Simulation summary

Tm6Cu16Al7 [Fm-3m]
functional: r²SCAN
volume of the conventional unit cell (116 atoms): 1788 Å³

La2Mn2CSi2 [C2/m]
functional: PET-OMat-S (machine-learned potential)
volume of the conventional unit cell: 254.6 Å³
number of atoms in the cell: 14